First-principles data

r2SCAN predicts that a neutral vacant carbon site (next to 6 V) in trigonal CNbV (P3m1) (36-atom host supercell) has a density of states within about 0.4 eV of the Fermi level of 0.640 states/eV per atom.
TM gives rhombohedral OZr4 (R-3) a density of states within about 0.4 eV of the Fermi level of 0.678 states/eV per atom.
LDA gives monoclinic AgBa2IrS4 (C2/m) (m/n superlattice, m = 1, n = 1) a density of states within about 0.4 eV of the Fermi level of 0.774 states/eV per atom.
r2SCAN+SOC predicts that a neutral thallium-on-bismuth antisite defect (site 2 of 3) in orthorhombic Bi3Cs4Tl (Pmm2) (32-atom host supercell) has a density of states within about 0.4 eV of the Fermi level of 0.449 states/eV per atom.
r2SCAN+rVV10 predicts that tetragonal FeHf4Ir3 (I4/mmm) has a density of states within about 0.4 eV of the Fermi level of 0.551 states/eV per atom, a spin polarisation near the Fermi level of 20.22 % and a largest spin moment on one atom of 2.041 μB.
HSE06 gives AgSnSb (P3m1) a density of states within about 0.4 eV of the Fermi level of 0.365 states/eV per atom.
r2SCAN+rVV10 predicts that indium replacing tin (site 1 of 2) in tetragonal CrPd12Sn3 (P4/mmm) (1 out of 6) has a density of states within about 0.4 eV of the Fermi level of 0.671 states/eV per atom, a spin polarisation near the Fermi level of 27.13 %, a net spin moment of the cell of 6.308 μB and a largest spin moment on one atom of 3.463 μB.
r2SCAN predicts that tetragonal CoFe3 (P4/nmm) has a density of states within about 0.4 eV of the Fermi level of 0.409 states/eV per atom, a spin polarisation near the Fermi level of -36.19 % and a largest spin moment on one atom of 2.928 μB.